DFT results

CdDyCsSe3 (space group Cmcm, orthorhombic) was studied in rVV10, where its unit cell volume equals 764.6 Å³ and its number of formula units Z equals 4.